Simulation summary

compound	symmetry	theory	atomic volume [Å³/atom]
MgAu3Zn	P21/m	r2SCAN meta-GGA	16.7